Computed values

With r2SCAN, we obtain for La2Ni2Zn [Immm, #71] a unit cell volume (Z = 2) of 203.4 Å³. With r2SCAN+U, we obtain for K2LiVF6 [Fm-3m, #225] a unit cell volume (40 atoms) of 510.0 Å³ and a volume per atom of 12.75 Å³. Calculations on ZrIrSb [F-43m] with r2SCAN+rVV10 yield a unit cell volume (12 atoms) of 251.6 Å³. With PBEsol, we obtain for La2RhPdB2N2 [P-4m2, #115] (remark: doubtful: it relaxed to a cell whose proportions differ from the given one's by over 8%) a unit cell volume (Z = 1) of 110.7 Å³. With PBEsol, we obtain for Ba3SiI2 [Immm, #71] a unit cell volume of 494.4 Å³ and a number of atoms in the cell of 12. With PBEsol, we obtain for TiNi2Ga [P4/mmm, #123] a unit cell volume (4 atoms) of 50.49 Å³. Calculations on PbZnTe2 [P6_3mc, #186] with AM05 yield a unit cell volume of 295.4 Å³, a number of formula units Z of 2 and a volume per atom of 36.92 Å³. With PBEsol, we obtain for m-HfO2 a unit cell volume (12 atoms) of 136.2 Å³.